First-principles data

r2SCAN predicts that orthorhombic NaCuZrSe3 (Pnma) has a ρ of 5.11 g/cm³, a ΔE vs. competing phases of -25 meV/atom and an E_coh per atom of 4.30 eV/atom.

r2SCAN predicts that hexagonal Nd3AgSiS7 (P63) (at a temperature of 300 K) has a grain-interior phonon thermal conductivity parallel to a at 100 nm grain size of 1.1 W/m·K, a single-grain lattice thermal conductivity κl (b axis, 100 nm grain) of 1.1 W/m·K and a grain-interior phonon thermal conductivity parallel to c at 100 nm grain size of 2.6 W/m·K.